First-principles data

According to HSE06+BSE, Sr2AlNbO6 [#12] (on the lattice of Sr2TiNbO6) has a lowest direct exciton binding energy of 0.800 eV and a refractive index at 589 nm including excitonic effects of 2.204.

At the HSE06+BSE level, CH6BF4N3 [#160] (at 1 GPa) shows a lowest direct exciton binding energy of 1.975 eV, an energy of the first bright exciton of 5.490 eV and a refractive index at 589 nm including excitonic effects of 1.566.

According to HSE06+BSE, rock salt CaO [#225] (+2% biaxial strain in the (110) plane) has a lowest direct exciton binding energy of 0.489 eV, an energy of the first bright exciton of 5.071 eV and a refractive index at 589 nm including excitonic effects of 2.024. In the lab, unstrained CaO (lime, cubic, Fm-3m) shows a refractive index of 1.837 (at 589 nm).

According to HSE06+BSE, ScNbO4 [#12] has a lowest direct exciton binding energy of 0.774 eV, an energy of the first bright exciton of 4.551 eV and a refractive index at 589 nm including excitonic effects of 2.175.

According to HSE06+BSE, SnSiO4 [I-4] (+3% biaxial strain in the (001) plane) has a lowest direct exciton binding energy of 1.562 eV, an energy of the first bright exciton of 4.066 eV and a refractive index at 589 nm including excitonic effects of 1.687.

At the G0W0+BSE level, Sc4Si3GeO14 [#166] shows a lowest direct exciton binding energy of 0.878 eV, an energy of the first bright exciton of 5.420 eV, a R(589 nm) of 10.78 % and a n(589 nm) of 1.978.

According to G0W0+BSE, SiO2 [Cc] has a lowest direct exciton binding energy of 1.371 eV and a refractive index at 589 nm including excitonic effects of 1.490. In the lab, it shows a refractive index of 1.47 (tridymite, at 589 nm, average over directions). In the lab, SiO2 (α-quartz, P3121) shows an exciton binding energy of 0.6 eV (single crystal, approximate, absorption edge minus first exciton peak).

At the HSE06+BSE level, K6OSe2 [#164] shows a lowest direct exciton binding energy of 0.694 eV and an energy of the first bright exciton of 2.079 eV.

According to HSE06+BSE, zircon-type LuVO4 [#141] (-1.5% biaxial strain in the (001) plane) (remark: doubtful) has a lowest direct exciton binding energy of 1.000 eV and a refractive index at 589 nm including excitonic effects of 2.191.

According to G0W0+BSE, fluorite-type SrCl2 [#225] (-1.6% uniaxial strain along [110]) has a lowest direct exciton binding energy of 0.761 eV and a refractive index at 589 nm including excitonic effects of 1.778. In experiments on unstrained SrCl2 (Fm-3m), the refractive index is 1.65 (at 589 nm).

According to G0W0+BSE, MgO [#156] has a lowest direct exciton binding energy of 0.707 eV, an energy of the first bright exciton of 6.008 eV and a refractive index at 589 nm including excitonic effects of 1.654. In experiments on MgO (Fm-3m), the exciton binding energy is 80 meV and the refractive index is 1.736 (mean index).

According to HSE06+BSE, SrMoO4 [#140] has a lowest direct exciton binding energy of 1.512 eV, an energy of the first bright exciton of 3.423 eV and a refractive index at 589 nm including excitonic effects of 2.016. In the lab, SrMoO4 (I41/a) shows a refractive index of 1.91 (at 589 nm).

At the HSE06+BSE level, LiTlZrF6 [#149] (+3% biaxial strain in the (0001) plane) shows a lowest direct exciton binding energy of 2.049 eV, an energy of the first bright exciton of 4.987 eV and a refractive index at 589 nm including excitonic effects of 1.684.

At the HSE06+BSE level, C8H14O6Se2 [#2] (on the lattice of C8H14O6S2) shows a lowest direct exciton binding energy of 2.764 eV, an energy of the first bright exciton of 3.758 eV and a refractive index at 589 nm including excitonic effects of 1.814.

At the HSE06+BSE level, BaMg2As2O8 [#148] (at 3 GPa) shows a lowest direct exciton binding energy of 0.825 eV, an energy of the first bright exciton of 4.920 eV and a refractive index at 589 nm including excitonic effects of 1.839.

At the G0W0+BSE level, CsIO3 [#31] shows a lowest direct exciton binding energy of 0.837 eV, an energy of the first bright exciton of 4.604 eV and a refractive index at 589 nm including excitonic effects of 1.836.

At the HSE06+BSE level, Rb2CaMgF6 [#225] (at 4.5 GPa) shows a lowest direct exciton binding energy of 1.371 eV and a refractive index at 589 nm including excitonic effects of 1.528.

At the G0W0+BSE level, BaHfSb2O8 [#12] shows a lowest direct exciton binding energy of 1.323 eV, an energy of the first bright exciton of 4.149 eV and a refractive index at 589 nm including excitonic effects of 1.837.

At the G0W0+BSE level, C10H10O4Te2 [#2] (at 1 GPa) shows a lowest direct exciton binding energy of 0.965 eV, an energy of the first bright exciton of 3.800 eV and a refractive index at 589 nm including excitonic effects of 1.965.

At the HSE06+BSE level, CuC2N3 [#63] (-1% biaxial strain in the (001) plane) shows a lowest direct exciton binding energy of 0.749 eV, an energy of the first bright exciton of 3.277 eV and a refractive index at 589 nm including excitonic effects of 2.277.

At the HSE06+BSE level, Ta2O5 [#59] (-3% biaxial strain in the (001) plane, other dimensions held) shows a lowest direct exciton binding energy of 0.582 eV and a refractive index at 589 nm including excitonic effects of 2.184. Experiment gives unstrained Ta2O5 (phase not stated) a refractive index of 2.24 (single crystal, at 514.5 nm).

According to HSE06+BSE, La3LuO6 [#156] (remark: doubtful) has a lowest direct exciton binding energy of 0.592 eV and a refractive index at 589 nm including excitonic effects of 2.169.

At the G0W0+BSE level, dolomite (CaMgC2O6) shows a lowest direct exciton binding energy of 3.364 eV, an energy of the first bright exciton of 6.908 eV and a refractive index at 589 nm including excitonic effects of 1.676. Experiment gives CaMgC2O6 (R-3) a refractive index of 1.62 (dolomite, single average value for birefringent mineral powder).